{"compound": "Cs3Tl2Cl9", "space_group": "R-3c", "method": "r2SCAN+rVV10", "constant-volume heat capacity at 50 K [J/(mol K)]": 181, "constant-volume heat capacity at 100 K [J/(mol K)]": 270, "constant-volume heat capacity at 200 K [J/(mol K)]": 323, "constant-volume heat capacity at 298 K [J/(mol K)]": 337, "constant-volume heat capacity at 600 K [J/(mol K)]": 346, "constant-volume heat capacity at 1000 K [J/(mol K)]": 349}
{"compound": "YNi₂Al", "space_group": "Pmma, orthorhombic", "method": "r2SCAN meta-GGA", "energy above the convex hull [meV per atom]": 43, "energy of cohesion [eV atom⁻¹]": 4.77, "N(EF) [per eV per atom]": 0.52, "unrenormalised electronic heat capacity coefficient [mJ/(mol K²)]": 4.88, "density ρ [g/cm^3]": 5.96}
{"compound": "amorphous FeBC (atomic ratio Fe:B:C = 71:23:6)", "method": "r2SCAN meta-GGA", "remark": "a learned potential made the glass", "vibrational entropy S_vib at room temperature [k_B per atom]": 2.73, "zero-point energy [meV per atom]": 54.5}
{"compound": "Ag₄Au₇Al", "space_group": "P3̄m1, trigonal", "method": "r2SCAN meta-GGA", "energy above the convex hull [meV per atom]": 53, "energy of cohesion [eV atom⁻¹]": 3.34, "N(EF) [per eV per atom]": 0.27, "unrenormalised electronic heat capacity coefficient [mJ/(mol K²)]": 7.7, "density ρ [g/cm^3]": 14.73, "ΔHf (incl. SOC) [eV atom⁻¹]": -0.087}
{"compound": "CaScS₂F", "space_group": "P4/nmm, tetragonal", "method": "r2SCAN meta-GGA", "vibrational entropy S_vib at T = 50 K [J/(mol K)]": 6.5, "vibrational entropy S_vib at T = 100 K [J/(mol K)]": 32.5, "vibrational entropy S_vib at T = 200 K [J/(mol K)]": 88.0, "vibrational entropy S_vib at T = 298 K [J/(mol K)]": 130.5, "vibrational entropy S_vib at T = 600 K [J/(mol K)]": 212.5, "vibrational entropy S_vib at T = 1000 K [J/(mol K)]": 275.0}
{"compound": "BaInSi", "space_group": "Imma, orthorhombic", "method": "r2SCAN meta-GGA", "energy above the convex hull [meV per atom]": 53, "energy of cohesion [eV atom⁻¹]": 3.54, "N(EF) [per eV per atom]": 0.33, "unrenormalised electronic heat capacity coefficient [mJ/(mol K²)]": 2.31, "density ρ [g/cm^3]": 5.35}
{"compound": "Ba₂SnSbO₆", "space_group": "Fm3̄m, cubic", "method": "r2SCAN meta-GGA", "energy above the convex hull [meV per atom]": 57, "energy of cohesion [eV atom⁻¹]": 5.00, "N(EF) [per eV per atom]": 0.08, "unrenormalised electronic heat capacity coefficient [mJ/(mol K²)]": 1.9, "density ρ [g/cm^3]": 6.90, "ΔHf (incl. SOC) [eV atom⁻¹]": -2.301}
{"compound": "Cd2GeSiP4", "space_group": "I-4", "method": "r2SCAN meta-GGA", "constant-volume heat capacity at 50 K [J/(mol K)]": 47.2, "constant-volume heat capacity at 100 K [J/(mol K)]": 92.8, "constant-volume heat capacity at 200 K [J/(mol K)]": 150.4, "constant-volume heat capacity at 298 K [J/(mol K)]": 173.6, "constant-volume heat capacity at 600 K [J/(mol K)]": 192.8, "constant-volume heat capacity at 1000 K [J/(mol K)]": 196.8}
{"compound": "VPtPd₆", "space_group": "P4/mmm, tetragonal", "method": "PBEsol+DMFT", "coefficient of the T-linear term in the electronic heat capacity [mJ/(mol K²)]": 27.136}
{"compound": "amorphous Co₃P", "method": "r2SCAN meta-GGA", "remark": "a learned potential made the glass", "vibrational entropy S_vib at room temperature [k_B per atom]": 3.27, "zero-point energy [meV per atom]": 42.2}
{"compound": "Ca₃IrGa₃Ge₂", "space_group": "P6̄2m, hexagonal", "method": "r2SCAN meta-GGA", "energy above the convex hull [meV per atom]": 48, "energy of cohesion [eV atom⁻¹]": 3.94, "N(EF) [per eV per atom]": 0.64, "unrenormalised electronic heat capacity coefficient [mJ/(mol K²)]": 13.50, "density ρ [g/cm^3]": 6.15, "ΔHf (incl. SOC) [eV atom⁻¹]": -0.646}
{"compound": "Hf3NbO", "space_group": "R-3m", "method": "PBEsol+DMFT", "coefficient of the T-linear term in the electronic heat capacity [mJ/(mol K²)]": 6.480}
{"compound": "orthorhombic YTiO₃", "method": "r2SCAN+U", "vibrational entropy S_vib at T = 50 K [J/(mol K)]": 4.0, "vibrational entropy S_vib at T = 100 K [J/(mol K)]": 19.5, "vibrational entropy S_vib at T = 200 K [J/(mol K)]": 59.0, "vibrational entropy S_vib at T = 298 K [J/(mol K)]": 94.5, "vibrational entropy S_vib at T = 600 K [J/(mol K)]": 170.5, "vibrational entropy S_vib at T = 1000 K [J/(mol K)]": 232.0}
{"compound": "FeSbTe", "space_group": "Pmn2₁, orthorhombic", "method": "r2SCAN meta-GGA", "energy above the convex hull [meV per atom]": 80, "energy of cohesion [eV atom⁻¹]": 3.17, "N(EF) [per eV per atom]": 0.13, "unrenormalised electronic heat capacity coefficient [mJ/(mol K²)]": 0.96, "density ρ [g/cm^3]": 7.91, "ΔHf (incl. SOC) [eV atom⁻¹]": -0.004, "experiment": "FeSbTe (arsenopyrite type, P21/c): density = 7.97 g/cm³ (298 K, X-ray density)"}
{"compound": "ScRhF6", "space_group": "R-3", "method": "r2SCAN meta-GGA", "constant-volume heat capacity at 50 K [J/(mol K)]": 27.2, "constant-volume heat capacity at 100 K [J/(mol K)]": 74.4, "constant-volume heat capacity at 200 K [J/(mol K)]": 134.4, "constant-volume heat capacity at 298 K [J/(mol K)]": 162.4, "constant-volume heat capacity at 600 K [J/(mol K)]": 188.8, "constant-volume heat capacity at 1000 K [J/(mol K)]": 195.2}
{"compound": "Mg₃HfTi₂Pt₆", "space_group": "Cmmm, orthorhombic", "method": "PBEsol+DMFT", "coefficient of the T-linear term in the electronic heat capacity [mJ/(mol K²)]": 32.77}
{"compound": "Cu₃TaTeS₃", "space_group": "R3m, rhombohedral", "method": "r2SCAN meta-GGA", "vibrational entropy S_vib at T = 50 K [J/(mol K)]": 33.6, "vibrational entropy S_vib at T = 100 K [J/(mol K)]": 95.2, "vibrational entropy S_vib at T = 200 K [J/(mol K)]": 196.8, "vibrational entropy S_vib at T = 298 K [J/(mol K)]": 267.2, "vibrational entropy S_vib at T = 600 K [J/(mol K)]": 400.0, "vibrational entropy S_vib at T = 1000 K [J/(mol K)]": 500.8}
{"compound": "Mg₂RhAl₃", "space_group": "R3̄m, rhombohedral", "method": "PBEsol+DMFT", "coefficient of the T-linear term in the electronic heat capacity [mJ/(mol K²)]": 4.134}
{"compound": "CdSr₂RhO₅", "space_group": "Immm, orthorhombic", "method": "PBEsol+DMFT", "coefficient of the T-linear term in the electronic heat capacity [mJ/(mol K²)]": 6.390}
{"compound": "NdNi₄Si", "space_group": "Cmmm, orthorhombic", "method": "PBEsol+DMFT", "coefficient of the T-linear term in the electronic heat capacity [mJ/(mol K²)]": 12.030}
{"compound": "Ni₄Zn₃Si", "space_group": "P4/mmm, tetragonal", "method": "r2SCAN meta-GGA", "energy above the convex hull [meV per atom]": 24, "energy of cohesion [eV atom⁻¹]": 3.79, "N(EF) [per eV per atom]": 0.36, "unrenormalised electronic heat capacity coefficient [mJ/(mol K²)]": 6.80, "density ρ [g/cm^3]": 8.34}
{"compound": "NbPt₃Si", "space_group": "P4/nmm, tetragonal", "method": "PET-MAD, harmonic, at constant volume, on a structure that the potential relaxed and DFT didn't", "constant-volume heat capacity CV at 298 K (MLIP, harmonic approximation) [J/(mol K)]": 116.5}
{"compound": "Y₂ScCBi", "space_group": "P4/mmm, tetragonal", "method": "r2SCAN meta-GGA", "energy above the convex hull [meV per atom]": 71, "energy of cohesion [eV atom⁻¹]": 5.13, "N(EF) [per eV per atom]": 0.61, "unrenormalised electronic heat capacity coefficient [mJ/(mol K²)]": 7.15, "density ρ [g/cm^3]": 6.63, "ΔHf (incl. SOC) [eV atom⁻¹]": -0.679}
{"compound": "CaIr6Si4", "space_group": "P-6m2", "method": "r2SCAN meta-GGA", "energy above the convex hull [meV per atom]": 6, "energy of cohesion [eV atom⁻¹]": 6.59, "N(EF) [per eV per atom]": 0.28, "unrenormalised electronic heat capacity coefficient [mJ/(mol K²)]": 7.3, "density ρ [g/cm^3]": 13.44, "ΔHf (incl. SOC) [eV atom⁻¹]": -0.787}
{"compound": "AuAsO₄", "space_group": "C2/c, monoclinic", "method": "r2SCAN meta-GGA", "vibrational entropy S_vib at T = 50 K [J/(mol K)]": 14.4, "vibrational entropy S_vib at T = 100 K [J/(mol K)]": 39.0, "vibrational entropy S_vib at T = 200 K [J/(mol K)]": 85.2, "vibrational entropy S_vib at T = 298 K [J/(mol K)]": 123.6, "vibrational entropy S_vib at T = 600 K [J/(mol K)]": 209.4, "vibrational entropy S_vib at T = 1000 K [J/(mol K)]": 280.8}
{"compound": "SrPdGa₃", "space_group": "I4mm, tetragonal", "method": "r2SCAN meta-GGA", "energy above the convex hull [meV per atom]": 29, "energy of cohesion [eV atom⁻¹]": 3.51, "N(EF) [per eV per atom]": 0.38, "unrenormalised electronic heat capacity coefficient [mJ/(mol K²)]": 4.50, "density ρ [g/cm^3]": 6.55}
{"compound": "AgGaSn₃", "space_group": "C2/m, monoclinic", "method": "r2SCAN meta-GGA", "energy above the convex hull [meV per atom]": 179, "energy of cohesion [eV atom⁻¹]": 2.92, "N(EF) [per eV per atom]": 0.35, "unrenormalised electronic heat capacity coefficient [mJ/(mol K²)]": 4.15, "density ρ [g/cm^3]": 6.92, "ΔHf (incl. SOC) [eV atom⁻¹]": 0.177}
{"compound": "NbSn", "space_group": "Cmcm", "system": "(001) surface, 11.1 Å film", "method": "PBEsol+DMFT", "coefficient of the T-linear term in the electronic heat capacity [mJ/(mol K²)]": 2.400}
{"compound": "Ni₃PdO₄", "space_group": "Fmmm, orthorhombic", "method": "r2SCAN meta-GGA", "mean coefficient of linear thermal expansion at room temperature [×10⁻⁶ K⁻¹]": 5.151, "average Grüneisen parameter at room temperature": 1.033, "constant-pressure heat capacity at room temperature [J/(mol K)]": 148.32, "entropy at 298.15 K [J/(mol K)]": 136.32}
{"compound": "RhIr₂Al₈", "space_group": "Immm, orthorhombic", "method": "r2SCAN meta-GGA", "energy above the convex hull [meV per atom]": 88, "energy of cohesion [eV atom⁻¹]": 5.10, "N(EF) [per eV per atom]": 0.22, "unrenormalised electronic heat capacity coefficient [mJ/(mol K²)]": 5.6, "density ρ [g/cm^3]": 7.13, "ΔHf (incl. SOC) [eV atom⁻¹]": -0.689}
{"compound": "Nb₃Pd", "space_group": "Pm3̄n, cubic", "method": "DFT-LDA", "lowest zone-centre optic mode frequency (negative when imaginary) [cm⁻¹]": 82.32, "mean coefficient of linear thermal expansion at room temperature [×10⁻⁶ K⁻¹]": 6.558, "average Grüneisen parameter at room temperature": 1.752, "constant-pressure heat capacity at room temperature [J/(mol K)]": 99.12, "entropy at 298.15 K [J/(mol K)]": 141.52}
{"compound": "CaPdF₆", "space_group": "R3̄, rhombohedral", "method": "r2SCAN meta-GGA", "vibrational entropy S_vib at T = 50 K [J/(mol K)]": 23.2, "vibrational entropy S_vib at T = 100 K [J/(mol K)]": 63.2, "vibrational entropy S_vib at T = 200 K [J/(mol K)]": 140.0, "vibrational entropy S_vib at T = 298 K [J/(mol K)]": 200.0, "vibrational entropy S_vib at T = 600 K [J/(mol K)]": 324.8, "vibrational entropy S_vib at T = 1000 K [J/(mol K)]": 423.2}